DFT results

Task: estimate the DFT-r2SCAN result for Sc4Ni3Ga [#229].
Answer: volume of the unit cell 262.1 Å³, number of atoms in the cell 16 and volume per atom 16.38 Å³

Task: estimate the DFT-PBEsol result for ZrSn3O8 [#121].
Answer: volume of the unit cell (Z = 2) 273.5 Å³

Q: What does PET-OMAD-S (machine-learned potential) give for kesterite copper cadmium germanium selenide?
A: The volume of the unit cell is 362.8 Å³ and the number of atoms in the cell is 16.

Task: estimate the DFT-r2SCAN result for ScSiB [#187].
Answer: volume of the unit cell (3 atoms) 39.03 Å³